Simulation summary

[G0W0 from r²SCAN] brownmillerite Sr2In2O5 (Ima2, No. 46): offset of the lowest direct bandgap above the fundamental bandgap in one-shot GW before excitonic corrections = 0.00 eV